According to SevenNet-l3i5 (machine-learned potential), triclinic Zn3CdGa2N2O4 (P1) has a conventional cell volume (12 atoms) of 154.4 Å³.
At the Stillinger-Weber (force field) level, tetragonal Hg2SeTe (P-4m2) shows a unit cell volume of 123.3 Å³, a number of formula units Z of 1 and a volume per atom of 30.84 Å³.
According to DFT (r2SCAN), tetragonal CrNi9Ge2 (P4/mmm) has a cell volume V (Z = 1) of 131.9 Å³ and a volume per atom of 10.99 Å³.
According to hybrid DFT (HSE06), WTiC2 (R-3m) has a cell volume (hexagonal axes, Z = 3) of 120.3 Å³.
According to hybrid DFT (HSE06), tetragonal ZrIn3 (I4/mmm) has a cell volume of 178.5 Å³, a number of atoms in the cell of 8 and a volume per atom of 22.31 Å³.
At the rev-vdW-DF2 level, trigonal Pt3SSe3Te2 (P3m1) shows a cell volume V of 204.4 Å³ and a number of atoms in the cell of 9.
At the SevenNet-0 (machine-learned potential) level, monoclinic Li2TaNbO6 (C2) shows a unit-cell volume of 249.4 Å³ and a number of formula units Z of 2.
According to DFT-PBEsol, Pt5NiGe3 (Amm2) has a conventional cell volume of 262.9 Å³ and a number of atoms in the cell of 18.
According to DFT-PBEsol, Fr2KGaCl6 (Fm-3m) has a volume of the unit cell (40 atoms) of 1217 Å³ and a volume per atom of 30.42 Å³.
According to DFT-PBEsol, tetragonal PbZn3Te4 (I-42m) has a cell volume of 510.9 Å³ and a number of formula units Z of 2.
At the DFT (r2SCAN) level, ZrFeB4 (Cmmm) shows a cell volume V (24 atoms) of 211.4 Å³.
At the DFT (r2SCAN) level, monoclinic Cd2Hg3S2Se3 (Cm) shows a cell volume V of 558.2 Å³ and a number of atoms in the cell of 20.
According to LAK, α-quartz-type GaAsO4 (P3121) has a volume of the unit cell of 249.3 Å³ and a number of formula units Z of 3.
At the MACE-MPA-0 (machine-learned potential) level, tetragonal Pt4Si5 (I4/mmm) (remark: doubtful: it relaxed to a cell whose proportions differ from the given one's by over 8%) shows a unit-cell volume of 263.1 Å³, a number of atoms in the cell of 18 and a volume per atom of 14.62 Å³.
According to DFT-PBEsol, monoclinic Li3Au3H4F2 (Cm) has a volume of the unit cell of 265.4 Å³ and a number of atoms in the cell of 24.
At the DFT (r2SCAN) level, monoclinic Cs4PbSF4 (Cm) shows a volume of the conventional unit cell (20 atoms) of 574.8 Å³.